{"compound": "CrNiRh2", "space_group": "Pmmm", "method": "DFT (r2SCAN)", "volume [Å³/atom]": 12.8}
{"compound": "Li4NbO12Ta3", "space_group": "R3", "method": "DFT (r2SCAN)", "energy of formation [eV/atom]": -2.91}
{"compound": "AgIrLa2Pd", "space_group": "P4/nmm", "method": "DFT (r2SCAN)", "mean Bader charge (La) [e]": 1.44, "mean Bader charge (Ir) [e]": -1.64, "mean Bader charge (Pd) [e]": -1.05, "mean Bader charge (Ag) [e]": -0.20}
{"compound": "AlGaMg4Pt2", "space_group": "P-6m2", "method": "DFT (r2SCAN)", "states at the Fermi level per eV per atom of its element (Pt 5d)": 0.13, "states at the Fermi level per eV per atom of its element (Ga 4s)": 0.049, "states at the Fermi level per eV per atom of its element (Ga 4p)": 0.53, "states at the Fermi level per eV per atom of its element (Al 3p)": 0.55}
{"compound": "Al19Mn7", "space_group": "P-3m1", "method": "DFT (r2SCAN)", "largest atomic moment [μB]": 2.87, "magnetisation [T]": 0.00, "size of the spin polarisation at Fermi level [%]": 0.00, "lead of parallel spins over the best other order [meV per magnetic atom]": -15}
{"compound": "wurtz-stannite Cu2FeSe4Si", "method": "DFT-PBEsol", "remark": "not the ground state", "largest spin moment on one atom [μB]": 3.079}
{"compound": "AlCoHfRh", "space_group": "F-43m", "method": "r2SCAN + SOC", "orbital moments (spins along c, Co) [μB]": 0.051, "orbital moments (spins along c, Rh) [μB]": 0.015, "orbital moments (spins along a, Co) [μB]": 0.048}
{"compound": "LiMg3O4Rb", "space_group": "Cm", "method": "DFT-PBEsol", "shear modulus (Hill average) [GPa]": 45.95, "Young's modulus (Hill average) [GPa]": 115.5, "Poisson's ratio (Hill average)": 0.257, "longitudinal speed of sound in a polycrystal [km/s]": 6.479, "transverse speed of sound in a polycrystal [km/s]": 3.707}
{"compound": "rock-salt NbN(100) on orthorhombic TiGe2(111)", "method": "r2SCAN+rVV10", "work of separation [J/m²]": 1.28, "shortest distance across [Å]": 2.62, "contact potential [eV]": -1.28}
{"compound": "Co3ZnAl2", "space_group": "P4/mmm", "method": "DFT (r2SCAN)", "field gradient Vzz (Zn) [×10²¹ V/m²]": -0.20, "field gradient's asymmetry (Zn)": 0.00, "quadrupole coupling size (Zn) [MHz]": 0.582, "highest NQR line (Zn) [MHz]": 0.175, "field gradient Vzz (Al) [×10²¹ V/m²]": -0.03}
{"compound": "Hf2N2O", "space_group": "I4/mmm", "system": "antisite nitrogen on the oxygen sublattice", "method": "r2SCAN with HSE06 band edges", "zero phonon line (electron capture at charge 0) [eV]": 2.15, "relaxation energy (electron capture at charge 0) [eV]": 0.73, "mean phonon energy (electron capture at charge 0) [meV]": 50, "lower bound on the Huang Rhys factor (electron capture at charge 0)": 14.7, "emission peak if radiative (electron capture at charge 0) [eV]": 1.42}
{"compound": "LaPuS4Th2", "space_group": "P2/m", "method": "DFT (r2SCAN)", "nearest neighbours (Pu–S) [Å]": 2.85, "nearest neighbours (Th–S) [Å]": 2.85, "nearest neighbours (La–S) [Å]": 2.90}